{"formula": "AlZn₂Ti₃", "sg": "P4/mmm", "xc": "r²SCAN", "quadrupole coupling size (Al) [MHz]": 8.93, "highest NQR line (Al) [MHz]": 2.68}
{"formula": "ThCaK₂Se₄", "sg": "P2/m", "xc": "r²SCAN+rVV10", "nearest neighbours (Th–Se) [Å]": 2.88, "nearest neighbours (Ca–Se) [Å]": 2.98, "nearest neighbours (K–Se) [Å]": 3.25}
{"formula": "La₄Sb₂O", "sg": "I4/mmm", "xc": "r²SCAN+rVV10", "mean Bader charge (La) [e]": 1.30, "mean Bader charge (Sb) [e]": -1.89, "mean Bader charge (O) [e]": -1.42}
{"formula": "zinc-blende AlAs", "case": "migration of the In interstitial, charge state +1", "xc": "r²SCAN", "migration barrier (in all three dimensions) [eV]": 0.69}
{"formula": "SrCoSeO6", "sg": "C2", "xc": "r²SCAN with spin–orbit coupling", "magnetic anisotropy constant [MJ/m³]": 0.17, "magnetic anisotropy energy [meV per magnetic atom]": 0.12, "spin magnetisation [T]": 0.11}
{"formula": "PbNaP₃O₉", "sg": "P-1", "xc": "r²SCAN", "electrons per atom (filled shells, Pb 6s)": 1.9, "band centre from the valence band top (filled shells, Pb 6s) [eV]": -4.43, "electrons per atom (filled shells, Pb 6p)": 0.8, "band centre from the valence band top (filled shells, Pb 6p) [eV]": -3.82, "electrons per atom (filled shells, P 3p)": 1.1, "band centre from the valence band top (filled shells, P 3p) [eV]": -5.86}
{"formula": "Zn₂LiK₃F₉", "sg": "P-3m1", "xc": "r²SCAN", "site moments (Zn) [μB]": 0.17}
{"formula": "Zn₃La₄", "sg": "R-3", "xc": "PET-MAD-S 1.6 (machine-learned potential)", "elastic constant C44 [GPa]": 10.40, "Poisson's ratio (Hill average)": 0.374, "longitudinal speed of sound in a polycrystal [km/s]": 2.837, "transverse speed of sound in a polycrystal [km/s]": 1.273, "elastic Debye temperature [K]": 142.3}
{"formula": "amorphous Ga0.6Ca0.4O1.11N0.12 on GaN", "xc": "r²SCAN with hybrid band edges", "remark": "a learned potential made the glass", "hole barrier [eV]": 0.731}
{"formula": "RbMg₄SbBi₂", "sg": "P4/mmm", "case": "constrained to the CsMg₄SbBi₂ lattice", "xc": "r²SCAN", "static dielectric constant": 16.2}
{"formula": "DyNa₂IO₆", "sg": "P2₁/c", "xc": "r²SCAN", "electron mass (at 2° from the normal to the ab plane) [m_e]": 0.65, "electron mass (along b) [m_e]": 0.69, "electron mass (at 2° from a) [m_e]": 0.76}
{"formula": "tetragonal TlInTe2", "sg": "I4/mcm", "xc": "a thermal average over PBEsol's bands (fitted to HSE06's, with spin-orbit coupling)", "holes' conductivity mass on HSE06's bands [mₑ]": 0.399}
{"formula": "P-3m1 ZrTe2(0001) on Fm-3m HgF2(111), fit 2", "xc": "r²SCAN+rVV10", "shortest distance across [Å]": 2.85, "interface dipole [eV]": -1.29}
{"formula": "Sr2CaMgSe4", "sg": "P2/m", "xc": "r²SCAN+rVV10", "elastic constant (C46) [GPa]": 7.5}
{"formula": "Ti₂SiC", "sg": "R-3m", "xc": "r²SCAN", "bulk modulus [GPa]": 166}
{"formula": "Ti8In4CN3", "sg": "P-3m1", "xc": "r²SCAN", "states at the Fermi level per eV per atom of its element (Ti 3d)": 0.94, "states at the Fermi level per eV per atom of its element (In 5s)": 0.014, "states at the Fermi level per eV per atom of its element (In 5p)": 0.13, "states at the Fermi level per eV per atom of its element (C 2p)": 0.023, "states at the Fermi level per eV per atom of its element (N 2p)": 0.031}
{"formula": "Rb3BiNp2O9", "sg": "P-3m1", "xc": "r²SCAN shifted to the HSE06 gap", "refractive index at 589 nm (across c)": 2.51, "refractive index at 589 nm (along c)": 2.53}
{"formula": "MgBa₂S₃", "sg": "Pnma", "case": "holes", "xc": "r²SCAN with spin–orbit coupling", "Seebeck coefficient at 600 K (doping 1e+18 per cm³) [μV/K]": 663, "Seebeck coefficient at 600 K (doping 1e+19 per cm³) [μV/K]": 466, "Seebeck coefficient at 600 K (doping 1e+20 per cm³) [μV/K]": 274, "Seebeck coefficient at 600 K (doping 1e+21 per cm³) [μV/K]": 114}
{"formula": "GaTeSiAs", "case": "sheet, bilayer, parallel stacking, Te over Si", "xc": "PBEsol+D3(BJ)", "calculated band gap [eV]": 0.49}
{"formula": "MgHoRbCl₆", "sg": "P-31c", "xc": "r²SCAN+rVV10 shifted to the HSE06 gap", "refractive index at long wavelengths": 1.63, "electronic permittivity": 2.66, "refractive index at 589 nm": 1.65, "birefringence at long wavelengths": 0.012, "birefringence at 589 nm": 0.013, "Abbe number": 46}
{"formula": "K2CuCl5", "sg": "I4mm", "xc": "optB86b-vdW", "volume [Å³ per atom]": 26.1}
{"formula": "gamma′-AlNi₃", "sg": "Pm-3m", "case": "+0.8% uniaxial strain parallel to [111]", "xc": "vdW-DF2", "volume [Å³ per atom]": 12.1}
{"formula": "InAuMgS₃", "sg": "R3m", "xc": "DD-RSH-CAM with spin-orbit coupling", "calculated band gap [eV]": 3.23}
{"formula": "CaIrIn4", "sg": "Pmma", "xc": "HSE06 with spin–orbit coupling", "undoped Seebeck coefficient (c, 300 K) [μV/K]": -1, "undoped Seebeck coefficient (c, 600 K) [μV/K]": -2, "undoped Seebeck coefficient (c, 900 K) [μV/K]": -4}